[r2SCAN meta-GGA] NiPtZnIn (#216): permittivity at 633 nm (ε1) = 0.45, permittivity at 633 nm (ε2) = 11
[r2SCAN meta-GGA] Sc₃Zr₃CuTe₂ (#189): shear modulus = 65.0 GPa, Young's modulus = 161 GPa, Poisson ratio = 0.24, density = 6.30 g/cm³, hydrostatic bulk modulus = 101 GPa, universal anisotropy index = 0.12
[DFT (PBEsol)] InBi (P4/nmm), +2.4% biaxial strain in the (110) plane (remark: doubtful: it relaxed to a cell whose proportions differ from the given one's by over 8%): theoretical band gap = 0.00 eV
[r2SCAN meta-GGA] Ba2IrCu (R3m), -0.75% biaxial strain in the (0001) plane: strain normal to the (0001) plane = 0.256 %
[r2SCAN+U] Ba₂FeTeO₆ (#139): theoretical band gap = 1.17 eV
[r2SCAN+rVV10] RbLaMgS₃ (#63): energy above hull = 80 meV/atom, cohesive energy = 4.63 eV/atom, density = 3.30 g/cm³
[r2SCAN with HSE06 band edges] 2H-silicon carbide, C antisite on the Si site, in the growth that favours it most: formation energy with Fermi level at valence band top (charge 0) = 3.27 eV, formation energy with Fermi level at valence band top (charge -1) = 7.00 eV, formation energy with Fermi level at valence band top (charge -2) = 10.47 eV
[r2SCAN meta-GGA] Ag₃ScO₃ (#194): net moment = 0.00 μB per atom